Calculated properties

According to r2SCAN meta-GGA, a (110)-oriented Ir4Fe surface (No. 87) (outermost layer half a layer of Fe, subsurface Ir) has an E_vac − E_F of 4.50 eV.